Calculated properties

ordered Mg0.75Cd0.25Te [#215], temperature: 300, mass of: Cd, mass: 200.6
functional: Boltzmann equation in r2SCAN+rVV10, with Cd's mass set to 200.6
Tr(κph)/3 at T = 300 K from the phonon Boltzmann equation at the r2SCAN level, with one atomic species assigned a different mass: 4.81 W m⁻¹ K⁻¹
r2SCAN Boltzmann-transport lattice thermal conductivity κl along the best-conducting direction at 300 K after mass substitution on one element: 4.81 W m⁻¹ K⁻¹
lowest directional κL at 300 K (r2SCAN, phonon BTE, mass of one element altered): 4.81 W m⁻¹ K⁻¹
κ_lat anisotropy ratio (max/min) at 300 K from the r2SCAN phonon BTE with mass substitution on a single element: 1.00
mean phonon thermal conductivity of the isotopically pure crystal at 300 K from the Boltzmann transport equation in r2SCAN, with the mass of one element altered: 4.94 W m⁻¹ K⁻¹
r²SCAN BTE mode-averaged phonon linewidth normalized by frequency at 300 K with mass substitution on one element: 1.08 %